Simulation summary

formula, space group, functional, result
HgAg₂Mg, "I-4m2, #119", r²SCAN, unit cell volume 147.8 Å³; number of atoms in the cell 8; volume per atom 18.48 Å³
ZrKRbCl₆, "I-4, #82", SCAN+rVV10, unit cell volume (Z = 2) 498.2 Å³